Calculated properties

* LaMgMnSi2 (I-4m2): DFT (r2SCAN) imaginary part of the interband dielectric function at 3 eV 14, imaginary part of the interband dielectric function at 5 eV 9.0
* La0.5Hf0.4Bi0.1O1.7 glass: r2SCAN+rVV10 (remark: a learned potential made the glass; this method failed its lab check; its conductivities tend to be low) diffuson thermal conductivity (Allen-Feldman) at 300 K 0.714 W m-1 K-1, thermal diffusivity coefficient at 300 K 0.320 mm²/s
* BaIn2Te4 (P4/nbm): r2SCAN and r2SCAN+rVV10 low-frequency dielectric constant 11.3
* ScRu2RhC (P4/mmm, No. 123): DFT (r2SCAN) imaginary part of the interband dielectric function at 3 eV 27, imaginary part of the interband dielectric function at 5 eV 9.1
* RbCu2TaS4 (Ama2, No. 40): DFT (r2SCAN) ⟨q_Bader⟩(Rb) 0.87 e, ⟨q_Bader⟩(Cu) 0.48 e, ⟨q_Bader⟩(Ta) 1.93 e, ⟨q_Bader⟩(S) -0.94 e
* Ni6PdO8 (Fm-3m, No. 225): hybrid DFT (HSE06) high-frequency dielectric constant 5.20, refractive index (RI) 2.28, optical birefringence 0.000, reflectance in the transparent region below the gap 0.152, optical polarizability 20.6 Å³ per formula unit
* amorphous In82Si18 oxide: r2SCAN+rVV10 (remark: a learned potential made the glass) mass density (ρ) 6.08 g cm⁻³
* ZrTa5Nb6 (Immm): DFT (r2SCAN) imaginary part of the interband dielectric function at 0.5 eV 76, imaginary part of the interband dielectric function at 0.75 eV 23, imaginary part of the interband dielectric function at 1 eV 15, imaginary part of the interband dielectric function at 1.25 eV 14, imaginary part of the interband dielectric function at 1.5 eV 12, imaginary part of the interband dielectric function at 2 eV 9.4
* In2Te2S (Imm2, No. 44): r2SCAN + spin-orbit coupling σa/τ (undoped, 900 K) 0.0013 ×10¹⁸ per Ω m s, b-axis electrical conductivity per relaxation time σ/τ of the undoped material at 900 K 0.0020 ×10¹⁸ per Ω m s, σcc/τ at zero doping and T = 900 K 0.0010 ×10¹⁸ per Ω m s
* hexagonal CdSe: r2SCAN+rVV10 and r2SCAN average high-frequency dielectric constant ε∞ 6.36; vs observed: electronic permittivity = 5.8 (wurtzite)
* P4/nmm lanthanum fluorosulfide (001)/Fm-3m magnesium oxide (100) interface, lattice match 2: r2SCAN+rVV10 with HSE06 band edges valence-band edge of the film above that of the substrate -0.461 eV, conduction-band edge of the film above that of the substrate -4.80 eV
* Zr2PtSi2 (P4/mbm, No. 127): rSCAN formation enthalpy -1.09 eV per atom